Compound, Space group, Functional, Result
ZnMnTi2O6, R3, r2SCAN+U, cell volume V (hexagonal axes) 315.6 Å³; number of atoms in the cell 30
NiRuSi4, #123, GGA-PBE, cell volume V 85.53 Å³; number of atoms in the cell 6
TlCuBiCl6, C2, GGA-PBEsol, cell volume V (Z = 2) 530.5 Å³
La4CoGe2, P21/m, r2SCAN meta-GGA, cell volume V 382.2 Å³; number of formula units Z 2